formula & symmetry & functional & remark & result \\
\hline
TaMoN$_2$ & Pmm2 & PET-MAD-S 1.6 (machine-learned potential) & - & conventional cell volume (Z = 1) 41.73 Å³ \\
Cs$_2$Pd(SO$_4$)$_2$ & P$\bar{1}$ & DFT (r2SCAN) & - & unit cell volume 256.1 Å³; number of atoms in the cell 13 \\
BaSr$_2$In$_3$ & P4/mmm & DFT (r2SCAN) & - & cell volume V (6 atoms) 210.7 Å³ \\
ditungsten boride & Cmcm & DFT (r2SCAN) & - & unit cell volume 146.9 Å³; number of formula units Z 4 \\
Y$_4$TeSe$_2$S & P2/m & DFT (r2SCAN) & - & cell volume 197.6 Å³; number of formula units Z 1 \\
Hf$_3$Ni$_2$Si$_4$ & C2/m & DFT-PBEsol & - & unit cell volume (Z = 2) 264.9 Å³ \\
ordered Cd$_{0.25}$Zn$_{0.75}$Te & Amm2 & PET-MAD-S 1.6 (machine-learned potential) & - & volume of the unit cell 481.9 Å³; number of atoms in the cell 16 \\
Cs3Cu3Sb2 & R-3m & hybrid DFT (HSE06) & - & unit cell volume (hexagonal axes) 862.1 Å³; number of formula units Z 3 \\
HfNbPt$_2$Ge$_2$ & Pmn2$_1$ & DFT-PBEsol & - & volume of the conventional unit cell 193.5 Å³; number of atoms in the cell 12 \\
MnNiP & Pnma & r²SCAN+rVV10 & - & volume of the unit cell 141.4 Å³; number of atoms in the cell 12 \\
tetragonal lead titanate & - & PET-MAD-S 1.6 (machine-learned potential) & - & unit cell volume 65.36 Å³; number of atoms in the cell 5 \\
cesium platinum iodide & Fm$\bar{3}$m & PET-OMAD-S (machine-learned potential) & - & conventional cell volume (Z = 4) 1439 Å³; volume per atom 39.97 Å³ \\
Li$_2$PbNAs & P4/mmm & PBE+D3(BJ) & - & volume of the conventional unit cell 78.43 Å³; number of formula units Z 1 \\
V6SiAs & Pm-3 & r²SCAN-L & - & unit cell volume (Z = 1) 104.2 Å³ \\
MgHg$_3$O$_4$ & Cmmm & DFT-PBEsol & - & conventional cell volume 213.0 Å³; number of formula units Z 2 \\
ScCu$_2$TaO$_6$ & R3 & DFT-PBEsol & doubtful & volume of the conventional unit cell (hexagonal axes, 30 atoms) 324.3 Å³ \\
SrCoO6I & P312 & PBEsol+U & - & volume of the conventional unit cell (9 atoms) 121.3 Å³ \\
Hf3SnO8 & Cmmm & DFT-PBEsol & - & unit-cell volume 255.8 Å³; number of atoms in the cell 24 \\
HfZrMo4O16 & Pm & DFT-PBEsol & - & unit cell volume 393.2 Å³; number of atoms in the cell 22; volume per atom 17.87 Å³ \\
NaReN$_2$ & P2$_1$/m & DFT (r2SCAN) & - & unit cell volume (Z = 2) 85.92 Å³ \\
PbSiAs$_2$ & I$\bar{4}$2d & TPSS & - & volume of the conventional unit cell 396.8 Å³; number of formula units Z 4; volume per atom 24.80 Å³ \\
AlBNP & P3m1 & PET-OMAD-S (machine-learned potential) & - & cell volume V (Z = 1) 45.66 Å³ \\
ordered Sc$_{0.6}$Al$_{0.4}$N & C2/m & DFT (r2SCAN) & - & cell volume 205.2 Å³; number of atoms in the cell 20 \\
Na$_2$AcYS$_4$ & P2/m & PET-MAD-S 1.6 (machine-learned potential) & - & unit-cell volume (Z = 1) 199.0 Å³ \\
Ti$_2$Pt$_3$Ag & Pmc2$_1$ & DFT (r2SCAN) & - & unit cell volume 189.5 Å³; number of atoms in the cell 12 \\
RuAuZn2 & Fm-3m & DFT (LDA) & - & conventional cell volume 217.1 Å³; number of formula units Z 4 \\
AlTcSi$_{23}$O$_{47}$ & P1 & DFT (r2SCAN) & - & volume of the conventional unit cell 932.4 Å³; number of atoms in the cell 72 \\
r-boron monosulfide & - & DFT (LDA) & - & volume of the unit cell (hexagonal axes, Z = 6) 157.3 Å³ \\
HoN & Fm-3m & optB88-vdW & - & volume of the unit cell (Z = 4) 115.4 Å³; volume per atom 14.42 Å³ \\
KLiHgAs & R3m & DFT (r2SCAN) & - & volume of the conventional unit cell (hexagonal axes) 321.2 Å³; number of formula units Z 3 \\
V$_4$Se$_3$S$_5$ & Cm & HSE06+D3(BJ) & - & unit cell volume 432.6 Å³; number of formula units Z 2 \\
ordered Na$_{1.5}$Li$_{0.5}$CO$_3$ & Cm & MACE-MPA-0 (machine-learned potential) & - & cell volume V (24 atoms) 297.9 Å³ \\